First-principles data

hybrid DFT (HSE06) predicts that a Mg-site vacancy in benitoite-type KMgP3O9 (remark: further charges may be stable) has an E(2-/-) - E_VBM of 1.61 eV and an E_CBM - E(2-/-) of 5.40 eV.
PBEsol+DMFT predicts that Cu3Au-type MnPt3 has a largest persistent d-electron local moment in the paramagnet of 3.898 μB and a largest instantaneous d-shell magnetic moment of 4.014 μB.
r2SCAN+rVV10 gives Ba2AcNpS6 [P21/c] an average net Bader charge per Ba atom of 1.52 e, an average net Bader charge per Ac atom of 2.06 e, an average net Bader charge per Np atom of 2.08 e and an average net Bader charge per S atom of -1.20 e.
DFT (r2SCAN) predicts that GdMg [P4/mmm] has a reflectance at a wavelength of 450 nm of 49 %, a reflectance at a wavelength of 550 nm of 44 %, a reflectance at a wavelength of 633 nm of 47 % and a reflectance at a wavelength of 650 nm of 48 %.